Simulation summary

According to r2SCAN, cubic BaHfO6SnSr in F-43m has a unit-cell volume (Z = 4) of 560.0 Å³. At the r2SCAN level, monoclinic Ge3PdY in P2/m shows a unit-cell volume (10 atoms) of 195.5 Å³ and a volume per atom of 19.55 Å³. According to SevenNet-0 (machine-learned potential), hexagonal Au2GaGd2Sb in P-6m2 has a unit-cell volume (Z = 1) of 140.1 Å³. According to LDA, rhombohedral Al4CuO8Sc in R3m has a unit-cell volume (hexagonal axes) of 397.8 Å³ and a number of atoms in the cell of 42.